Calculated properties

tetragonal Sn₃MgSr (I4̄m2) by SevenNet-0 (machine-learned potential) -> lowest optical phonon frequency at Γ (imaginary shown as negative) 26.98 1/cm
orthorhombic ScAg₃GeO₅ (Cmc2₁) by DFT (r2SCAN) -> E_form -1.56 eV/atom
cubic Sn₃LaP₄ (Pm3̄m) by DFT (PBEsol) -> isotropic shear modulus μ (Hill approximation) 36.47 GPa, aggregate Young's modulus Y (VRH) 94.20 GPa, highest Γ-point phonon frequency of the simulation cell 316.8 1/cm, Voigt-Reuss-Hill Poisson ratio ν_VRH 0.291, polycrystalline longitudinal elastic wave velocity vl 4.704 km/s, aggregate shear-wave velocity VS 2.552 km/s
tetragonal AlZn₂Ni₃ (P4/mmm) by DFT (r2SCAN) -> EFG Vzz (Zn) -0.92 ×10²¹ V/m², EFG asymmetry parameter η at the Zn site 0.00, Zn quadrupolar coupling magnitude 2.71 MHz, position of the highest-frequency peak in the zinc NQR spectrum 0.813 MHz, EFG Vzz (Al) -0.11 ×10²¹ V/m², EFG asymmetry parameter η at the Al site 0.00
monoclinic Pd₄Zr₂HfAs₄ (Pm) by HSE06+SOC -> σ3/τ (undoped, 300 K) 13 ×10¹⁸ per Ω m s, σ3/τ (undoped, 600 K) 14 ×10¹⁸ per Ω m s, σ3/τ (undoped, 900 K) 15 ×10¹⁸ per Ω m s
tetragonal Ga₄Sb₃As (I4̄2m), (110) surface, top layer Ga₂SbAs, then Ga, from the bulk band edges by hybrid DFT (HSE06) -> surface EA 3.98 eV
hexagonal ZnO (112̄0) grown on orthorhombic Bi₂TeO₆ (010), lattice match 2 by r²SCAN+rVV10 -> work of interfacial separation 1.77 J/m2, shortest nearest-neighbour distance across the interface 1.93 Å, dipole-induced potential shift at the interface -1.31 eV
FrSnBr3 (Pm-3m) by r²SCAN+rVV10 -> Bader partial charge averaged over Fr sites 0.88 e, Bader partial charge averaged over Sn sites 1.18 e, Bader partial charge averaged over Br sites -0.69 e
orthorhombic AgPtTi₄ (Cmmm) by WC -> density of states within about 0.2 eV of the Fermi energy 0.791 states/eV per atom
monoclinic RuFeMg₂As₂ (C2/m) by DFT (r2SCAN) -> plasma frequency ωp 1.48 eV, Fermi velocity vF (rms) 1.73 ×10⁵ m/s, electrical resistivity times electron MFP 42.1 ×10⁻¹⁶ Ω m², smallest principal plasma frequency 1.24 eV, largest principal plasma frequency 1.77 eV, resistivity–mean free path product along the best axis 31.7 ×10⁻¹⁶ Ω m²
monoclinic C₄H₁₃Cl₂N₅O₂ (C2/c) by r²SCAN+rVV10 -> B/G ratio 3.22, vl 3.95 km/s, transverse speed of sound 1.85 km/s, Debye sound velocity vD 2.08 km/s, characteristic Debye temperature Θ 291 K, κph,min 0.94 W m-1 K-1
Sr4AlRuO8 (Cmmm), (010) surface, ending in 2 O over 2 Sr, from the bulk band edges by DFT (r2SCAN) -> surface ionization potential (IP) 3.58 eV
tetragonal Rh₅Ti₄Ca (P4/mmm) by DFT (r2SCAN) -> bulk elastic modulus 145 GPa
monoclinic VTiO₄ (C2) by r²SCAN+U -> magnetic moment 0.17 μB/atom
hexagonal BaLiPO₄ (P6₃) by DFT (r2SCAN) -> effective mass of holes in the a–b plane 24 m₀, hole effective mass along the c axis 3.0 m₀
monoclinic Zr₃Ba₂O₈ (C2/m) by DFT (r2SCAN) -> theoretical E_gap 4.40 eV
tetragonal Ga₆CoBa (P4/mmm), pressure: 5 GPa by SevenNet-l3i5 (machine-learned potential) -> volume 18.3 A^3/atom
rhombohedral TlRbSe (R3m) by MGGAC -> effective mass of electrons 0.44 m₀
orthorhombic Cu₂CaO₄ (Pbcm) by DFT (r2SCAN) -> 3d orbital population per Cu atom (occupied states) 9.0, centre of gravity of the occupied Cu 3d states with respect to the top of the valence band -2.77 eV, 2p orbital population per O atom (occupied states) 5.1, centre of gravity of the occupied O 2p states with respect to the top of the valence band -2.54 eV
monoclinic AlInTe₂ (Cm) by AFQMC -> cohesive energy 3.191 eV/atom
rhombohedral BiNaPo₂ (R3̄m) by hybrid DFT (HSE06) -> theoretical lowest direct bandgap 0.99 eV, theoretical fundamental gap including spin–orbit effects 0.00 eV
orthorhombic AuBa₄Se₃ (Pmmm) by r²SCAN+rVV10 -> total spin magnetic moment with spin-orbit coupling 0.26 μB per formula unit
HfFeB3 (Cmcm) by DFT (r2SCAN) -> plasma frequency ωp 1.92 eV, Fermi velocity vF (rms) 2.59 ×10⁵ m/s, electrical resistivity times electron MFP 37.7 ×10⁻¹⁶ Ω m², smallest principal plasma frequency 1.63 eV, largest principal plasma frequency 2.11 eV, resistivity–mean free path product along the best axis 30.0 ×10⁻¹⁶ Ω m²
rhombohedral FeTlCl₆ (R3̄), 120° spiral magnetic order by hybrid DFT (HSE06) -> magnetic moment 0.00 μB/atom
orthorhombic Cd₂MgS₃ (Imm2) by DFT (r2SCAN) (remark: signs depend on the cell's orientation) -> piezoelectric matrix element d15 (strain-charge form) -10.5 pC/N, piezoelectric matrix element d24 (strain-charge form) 11.1 pC/N, piezoelectric matrix element d31 (strain-charge form) -5.9 pC/N, piezoelectric matrix element d32 (strain-charge form) 5.3 pC/N, piezoelectric matrix element d33 (strain-charge form) 0.6 pC/N
tetragonal NiKPS₄ (P4₂/mnm) by r²SCAN+rVV10 -> maximum phonon wavenumber 623 1/cm, mean phonon frequency 248 1/cm, Debye temperature θD from the average phonon frequency 476 K, largest phonon band gap 113 1/cm, vibrational energy at 0 K 46.1 meV atom⁻¹, gravimetric heat capacity at constant volume (298 K) 0.584 J/(g K)
cubic perovskite CaCsBr₃, n-type carriers by r²SCAN+SOC -> thermoelectric power (TEP) at 600 K with doping of 1e+18 per cubic centimetre -676 uV/K, thermoelectric power (TEP) at 600 K with doping of 1e+19 per cubic centimetre -478 uV/K, thermoelectric power (TEP) at 600 K with doping of 1e+20 per cubic centimetre -284 uV/K, thermoelectric power (TEP) at 600 K with doping of 1e+21 per cubic centimetre -116 uV/K
tetragonal MnBeSe₂ (I4̄2d) by DFT-LDA (remark: doubtful) -> hole conductivity effective mass (directional harmonic mean) 1.336 m₀
trigonal GeAs₄Se₇ (P3̄m1), (101̄2) surface, top layer Se, then AsSe by r²SCAN+rVV10 -> tensile surface stress τ averaged over in-plane directions 0.2 N/m
triclinic NbTa₃CaSrSi₈O₂₈ (P1) by DD-RSH-CAM with spin-orbit coupling -> theoretical E_gap 7.37 eV
ZrW2O8 (C2/m) by r²SCAN+rVV10 -> mean on-site interatomic force constant (IFC) for Zr 320 N/m, mean on-site interatomic force constant (IFC) for W 969 N/m, mean on-site interatomic force constant (IFC) for O 276 N/m
orthorhombic AlZn₂Ag₄ (Cmmm), indium atom occupying an aluminum lattice site (InAl), substituted fraction x = 1/4 by SOGGA11 (remark: doubtful) -> density of states within about 0.4 eV of the Fermi energy 0.281 states/eV per atom